Simulation summary

Compound & Symmetry & Method & Remark & Result \\
\hline
Co3(AsO4)2 & P21/c & r2SCAN+U & - & total spin moment per formula unit 0.00 μB \\
ClCs₂F₅FeNa & I4mm & mBJ & another spin order may be lower & total spin moment 5.0 μB per formula unit \\
Zn-Mn compound Zn₃Mn & Pm-3m & r2SCAN meta-GGA & not the ground state & total magnetic moment 3.24 μB/formula unit \\
lanthanum europium iron oxide (LaEuFe₂O₆) & Pmn2₁ & HSE06 hybrid DFT & - & total magnetic moment 6.0 μB/formula unit \\